crystal & space group & theory & average volume per atom [Å³ per atom] \\
\hline
strontium tin nitride (SrSnN2) & I-42d & r2SCAN meta-GGA & 17.1 \\
Sr-Zn-In compound SrZn2In & Pmma & r2SCAN meta-GGA & 23.1 \\